Calculated properties

Calculations on orthorhombic Mg2HfPd3 (space group Cmmm) with r2SCAN meta-GGA yield an orbital-resolved DOS at EF for Hf 5d (eV⁻¹ per Hf atom) of 0.83 and an orbital-resolved DOS at EF for Pd 4d (eV⁻¹ per Pd atom) of 0.18.

With GGA-PBEsol, we obtain for rhombohedral TlAsTe2 (space group R3m) a lowest ω_opt(Γ) (< 0 if imaginary) of 46.50 cm-1.

Calculations on tetragonal PdPt3Zn4 (space group P4/mmm) with GGA-PBEsol yield a formation energy of -0.57 eV atom⁻¹.

Calculations on tetragonal SrSmCoO4 (space group I4mm) with r2SCAN+U yield a formation energy of -2.72 eV atom⁻¹.

Calculations on orthorhombic Sr3Mg4Au4 (space group Immm) with r2SCAN meta-GGA yield an unscreened Drude plasma energy of 3.55 eV, a minimum principal-axis bare plasma energy ħω_p,min of 3.14 eV, a lowest plasmon energy of 8.77 eV, a Q_LSP (−ε′/ε″) at 633 nm of 1.2, a solar-weighted absorptance of an optically thick sample of 29 % and a visible transmittance T_vis at a film thickness of 10 nm of 40 %.

With r2SCAN+U, we obtain for rhombohedral CaLa2VO6 (space group R-3) a ρ of 5.81 g cm⁻³.

With r2SCAN meta-GGA, we obtain for LaSn5 (space group Immm) a stiffness coefficient c44 of 19.6 GPa, a stiffness coefficient c55 of 38.1 GPa and a stiffness coefficient c66 of 25.5 GPa.

Calculations on NdRu2Ge2 (space group I4/mmm) with r2SCAN meta-GGA yield a stiffness coefficient c11 of 236 GPa, a stiffness coefficient c12 of 106 GPa, a stiffness coefficient c13 of 87.7 GPa, a stiffness coefficient c33 of 196 GPa, a stiffness coefficient c44 of 66.5 GPa and a stiffness coefficient c66 of 93.7 GPa.

With GGA-PBEsol, we obtain for triclinic Fe9Al8In4 (space group P1) (+0.75% biaxial strain in the (100) plane) a density of electronic states g(E) within roughly 0.4 eV on either side of the Fermi level of 0.623 states/eV per atom, a spin polarisation of the electronic states near the Fermi level of -37.15 %, a largest single-site spin moment (m_max) of 2.122 μB, a strain energy of 1.267 meV/atom and a direction-averaged in-plane stress σip (positive for tension) of 1.799 GPa.

With r2SCAN+rVV10, we obtain for tetragonal Cs2SnBr2Cl2 (space group I4/mmm) an occupation n_5p per Cs atom of 6.0, an occupied Cs 5p band center relative to the valence band maximum of -8.74 eV, an occupation n_5s per Sn atom of 1.9, an occupied Sn 5s band center relative to the valence band maximum of -5.69 eV, an occupation n_5p per Sn atom of 1.5 and an occupation n_4p per Br atom of 5.6.

Calculations on tetragonal C14H24FeKN8 (space group I4/m) with r2SCAN+rVV10 yield a total magnetic moment per atom of 0.02 μB/atom.

With r2SCAN+rVV10, we obtain for monoclinic BiGaTe (space group Pm) a stiffness coefficient c44 of 7.3 GPa, a stiffness coefficient c55 of 4.7 GPa, a stiffness coefficient c66 of 21.1 GPa, a stiffness coefficient c15 of 1.9 GPa, a stiffness coefficient c25 of -2.6 GPa and a stiffness coefficient c35 of -0.7 GPa.

Calculations on monoclinic Li2Cd2O3 (space group C2/m) with HSE06 hybrid DFT yield a calculated band gap Eg of 1.64 eV.

With GGA-PBEsol, we obtain for epsilon-Ti2N (space group P4_2/mnm) (-1.2% biaxial strain in the (110) plane) a density of electronic states g(E) within roughly 0.2 eV on either side of the Fermi level of 0.466 states/eV per atom, a strain energy of 5.712 meV/atom and a direction-averaged in-plane stress σip (positive for tension) of -6.353 GPa.

Calculations on orthorhombic Co2O3F (space group Cmce) with HSE06 hybrid DFT yield a calculated band gap Eg of 0.94 eV.

With r2SCAN with the coupling to phonons, we obtain for Sc3C2O (space group P-3m1) (spin-orbit: if heavy) a r2SCAN electronic specific heat coefficient γ, including any spin-orbit correction of 5.21 mJ/(mol K²).

Calculations on rhombohedral Mg2In3GaO8 (space group R-3m) with r2SCAN+D4 yield a me* of 0.28 m_e.

Calculations on tetragonal AgBi4F13 (space group I-4) with r2SCAN meta-GGA (remark: without LO-TO splitting) yield a highest-frequency Γ mode without LO–TO splitting of 456 cm-1.

Calculations on monoclinic C18H12Br2S4 (space group P2_1/c) with r2SCAN+SOC yield a spin-splitting energy ΔE (VB) of 0.00 meV, a spin-splitting parameter α of the valence band of 0.00 eV Å, a SOC-induced conduction-band spin splitting of 0.00 meV and a conduction-band spin-splitting constant α of 0.00 eV Å.

Calculations on GdMnO3 (space group Pnma) with r2SCAN+U yield a me* of 1.40 m_e.

With MACE-MPA-0+D3(BJ) (machine-learned potential), we obtain for arsenic incorporated on the tellurium sublattice (site 2 of 2) in monoclinic Mo2SSe2Te (space group Cm) (1 in 4) a substitutional energy of 0.46 eV.

Calculations on hexagonal YAu2Al3 (space group P6/mmm) with HSE06 hybrid DFT yield a density of electronic states g(E) within roughly 0.2 eV on either side of the Fermi level of 0.226 states/eV per atom.

Calculations on Fe2PtNi3 (space group P4/mmm) with GGA-PBEsol yield a total magnetic moment per atom of 1.22 μB/atom.

Calculations on monoclinic NaFeV2O7 (space group C2) with r2SCAN+U yield a me*[010] of 4.3 m_e, an electron m* at 11° relative to [101] of 5.5 m_e and an electron m* at 12° relative to [10−1] of 15 m_e.

Calculations on orthorhombic BaLu2MnO5 (space group Pnma) with r2SCAN+U yield a formation energy of -3.27 eV atom⁻¹.

Calculations on orthorhombic Ca4Cu3Al (space group Pmm2) with r2SCAN meta-GGA yield a bulk elastic modulus of 38 GPa.

With DFT-LDA, we obtain for rutile MoO2 (space group P4_2/mnm) (remark: doubtful: the cells may differ in a second way, such as a distortion that only some of them made, so their differences needn't come from the stated change) a density of electronic states g(E) within roughly 0.2 eV on either side of the Fermi level of 0.930 states/eV per atom, a spin polarisation of the electronic states near the Fermi level of 31.57 % and a largest single-site spin moment (m_max) of 1.181 μB.

Calculations on aluminum incorporated on the carbon sublattice in 15R-SiC (site 3a at 0 0 0.05) with HSE06 hybrid DFT yield a trap depth Ec − Et (3+/2+) of 2.37 eV, a trap level Et − Ev (2+/+) of 0.80 eV and a trap depth Ec − Et (2+/+) of 2.06 eV.

With r2SCAN+rVV10, we obtain for the (101) tetragonal ordered MgTe0.5S0.5 surface (space group I-42d) (a half-occupied layer of Te termination above Mg, from the bulk band edges) a VBM depth below vacuum of 6.43 eV.

Calculations on hexagonal MgV64Si31C32 (space group P-6m2) with r2SCAN meta-GGA yield a ρ of 5.25 g cm⁻³, an energy relative to competing phases of 48 meV/atom, an energy of cohesion of 5.96 eV atom⁻¹ and a N(EF) of 0.49 per eV per atom.

Calculations on cubic K4Pa3NbO12 (space group Im-3m) with r2SCAN meta-GGA yield an energy above the hull (EAH) of 26 meV/atom, an energy of cohesion of 6.35 eV atom⁻¹, a ρ of 6.05 g cm⁻³ and an E_form (SOC) of -3.211 eV atom⁻¹.

With r2SCAN meta-GGA, we obtain for rhombohedral Ni3Sn4 (space group R-3m) a ħΩ_p of 6.2 eV, an RMS Fermi speed of 0.87 ×10⁶ m/s, a N_↑(EF) + N_↓(EF) of 0.35 per eV per atom, an electron–phonon coupling constant λ of 0.24, a λtr of 0.23 and a median phonon energy weighted by α_tr²F(ω)/ω of 14 meV.